DFT results

indium monoselenide in I4/mmm by LDA => unit-cell volume 187.6 Å³, number of formula units Z 4, volume per atom 23.46 Å³
Ga4PAs2Sb in P-4m2 by LDA => unit-cell volume (8 atoms) 182.9 Å³
tin monoselenide in I4/m by PET-OMat-S (machine-learned potential) => unit-cell volume (16 atoms) 572.3 Å³
BaSrGa₈ in C2/m by MACE-MPA-0 (machine-learned potential) => unit-cell volume 451.5 Å³, number of formula units Z 2